DFT results

* VCuSb (P4/nmm): DFT-r2SCAN closest V–Cu contact distance 2.69 Å, closest Cu–Sb contact distance 2.70 Å
* SrEuAl3O7 (Cmm2): DFT-r2SCAN closest Al–O contact distance 1.73 Å, closest Eu–O contact distance 2.29 Å, closest Sr–O contact distance 2.54 Å
* Zr2NiPd (Amm2): DFT-r2SCAN closest Zr–Ni contact distance 2.72 Å, closest Ni–Pd contact distance 2.74 Å
* CuScSnS3 (Pnma): DFT-r2SCAN closest Cu–S contact distance 2.30 Å, closest Sc–S contact distance 2.57 Å, closest Sn–S contact distance 2.63 Å